Calculated properties

## PbZnSn2Sb4 in I-4, at 4.5 GPa
GGA-PBEsol results
frequency of the lowest Γ-point optical mode (negative values denote imaginary frequencies): -31.69 cm^-1

## NbNi in P4/mmm
LDA results
frequency of the lowest Γ-point optical mode (negative values denote imaginary frequencies): 189.1 cm^-1

## TaNbAs2O10 in #38, using the TaNbV2O10 cell parameters
r²SCAN results
frequency of the lowest Γ-point optical mode (negative values denote imaginary frequencies): 78.78 cm^-1
one-third of the trace of the high-frequency dielectric tensor: 3.581
long-wavelength index of refraction (isotropic average): 1.892

## Sr2ErPt4Ga3 in #115
SevenNet-l3i5 (machine-learned potential) results
frequency of the lowest Γ-point optical mode (negative values denote imaginary frequencies): 34.48 cm^-1

## Ta3Tl in #123
GGA-PBEsol results
frequency of the lowest Γ-point optical mode (negative values denote imaginary frequencies): 107.5 cm^-1

## 1T-hafnium(IV) selenide in #164, under uniaxial strain of -0.8% in the [1-100] direction
rev-vdW-DF2 results
frequency of the lowest Γ-point optical mode (negative values denote imaginary frequencies): 97.11 cm^-1

## LaO2 in #71
GGA-PBEsol results
frequency of the lowest Γ-point optical mode (negative values denote imaginary frequencies): 114.8 cm^-1
average κL at room temperature: 8.880 W/mK
isotropic average of the lattice thermal conductivity tensor at room temperature in the absence of isotopic disorder: 8.887 W/mK

## Zn6S5Te in #8, under uniaxial strain of +2% in the [010] direction
HSE results
frequency of the lowest Γ-point optical mode (negative values denote imaginary frequencies): 50.88 cm^-1